First-principles data

Cu4Ag (I4/m), (110) surface / DFT-r2SCAN / E$_{surf}$: 1.51 J/m²
ScHf$_{2}$TaC$_{4}$ (P2/m) / DFT-r2SCAN / elastic shear modulus: 192 GPa / elastic modulus: 458 GPa / Poisson ratio (ν): 0.19 / D$_{calc}$: 10.9 g/cm^3 / bulk modulus of elasticity: 247 GPa / universal anisotropy: 0.02
YNiB$_{4}$ (I4/mmm) / DFT-r2SCAN / net spin moment: 0.00 μ_B/atom
CaLa2RhO6 (R-3) / vdW-DF-cx / net spin moment: 0.10 μ_B/atom
Sr$_{12}$HgCo$_{5}$Si$_{12}$O$_{42}$ (P1) / r²SCAN+U / D$_{calc}$: 4.18 g/cm^3 / decomposition energy ΔE$_{d}$ (compound minus competing phases): 14 meV atom⁻¹
Co$_{3}$GeSi (Cmcm) / AM05 (remark: doubtful: it includes the strain energy of another functional's geometry) / formation enthalpy: -0.30 eV/atom
Mg$_{2}$In$_{3}$TiS$_{8}$ (R$\bar{3}$m) / DFT-r2SCAN / average atomic basin volume of magnesium from Bader analysis: 6.6 Å³ / average atomic basin volume of indium from Bader analysis: 14.9 Å³ / average atomic basin volume of titanium from Bader analysis: 10.1 Å³ / average atomic basin volume of sulfur from Bader analysis: 29.9 Å³
scandium monogermanide (Cmcm), +1.5% shear deformation between [001] and [100] / DFT-HSE06 / electronic DOS in a window of about ±0.2 eV centered on the Fermi energy: 0.387 states/eV per atom / mean magnitude of the group velocity on the Fermi surface: 5.889 10⁵ m/s / E$_{strain}$: 1.417 meV atom⁻¹ / shear stress component: 1.592 GPa
SrGa$_{2}$P$_{2}$ (R$\bar{3}$m) / PET-OMat-S (machine-learned potential) / formation enthalpy: -0.66 eV/atom
Ca$_{8}$CuN$_{2}$ (C2/m) / DFT-r2SCAN (remark: metallic, and in good metals electrons carry most of the heat) / K/G: 2.25 / speed of sound (longitudinal): 4.79 km s⁻¹ / v$_{t}$: 2.53 km s⁻¹ / average sound velocity: 2.83 km s⁻¹ / Debye temperature θ$_{D}$: 277 K / minimum phonon thermal conductivity: 0.59 W/(m K)
Sc$_{2}$NbC$_{2}$ (R$\bar{3}$m) / DFT-r2SCAN / σ$_{abs}$/V for a small spherical nanoparticle in water at λ = 400–700 nm: 19 μm²/μm³ / σ$_{abs}$/V for a small spherical nanoparticle in water at λ = 700–1350 nm: 5.4 μm²/μm³
ScMgZn$_{4}$ (P6/mmm) / DFT-r2SCAN / electric field gradient V$_{zz}$ at Sc: -0.72 ×10²¹ V/m² / EFG asymmetry parameter η at the Sc site: 0.00 / Sc quadrupolar coupling constant C$_{Q}$ (absolute value): 3.84 MHz / highest zero-field quadrupole resonance frequency of the Sc nuclei: 0.823 MHz / electric field gradient V$_{zz}$ at Mg: -1.35 ×10²¹ V/m² / EFG asymmetry parameter η at the Mg site: 0.00
C$_{14}$H$_{14}$MnN$_{2}$O$_{5}$S$_{2}$ (C2/c) / r²SCAN+SOC / spin magnetization: 0.15 T
Cu2AgZn2Al2 (C2/m) / DFT-r2SCAN / Zn–Zn nearest-neighbor distance: 2.56 angstrom / Cu–Zn nearest-neighbor distance: 2.57 angstrom / Cu–Al nearest-neighbor distance: 2.60 angstrom / Ag–Al nearest-neighbor distance: 2.74 angstrom
RbAuTe (Pmma) / r²SCAN+rVV10 / K$_{0}$: 19 GPa
cubic SrPbAl2O6 (Fm-3m, cubic) / DFT-HSE06 / formation enthalpy: -2.13 eV/atom